DFT results

Ba2BiNbO6 (R-3) was studied in PET-OMat-S (machine-learned potential), where its unit cell volume (hexagonal axes) equals 489.9 Å³ and its number of atoms in the cell equals 30.

SnGe2Si2 (P1) was studied in r2SCAN, where its unit cell volume equals 476.0 Å³ and its number of formula units Z equals 4.

RhRu7 (Fm-3m) was studied in MACE-MPA-0 (machine-learned potential), where its unit cell volume (Z = 4) equals 449.6 Å³ and its volume per atom equals 14.05 Å³.

Within PET-OMat-S (machine-learned potential), Cd3ZnSe4 (Pc) is found to have a unit cell volume (16 atoms) of 451.6 Å³ and a volume per atom of 28.22 Å³.

Within HSE06, Sr2Ni2Si5Ge (Amm2) is found to have a unit cell volume of 344.6 Å³, a number of formula units Z of 2 and a volume per atom of 17.23 Å³.

Hg3Cd5S8 (R3m) was studied in PBEsol, where its unit cell volume (hexagonal axes, 48 atoms) equals 1197 Å³ and its volume per atom equals 24.95 Å³.

HZO (HfZrO4) (Pc) was studied in LDA, where its unit cell volume (12 atoms) equals 130.2 Å³.

V3IrN (Pm-3m) was studied in r2SCAN, where its unit cell volume (5 atoms) equals 59.25 Å³ and its volume per atom equals 11.85 Å³.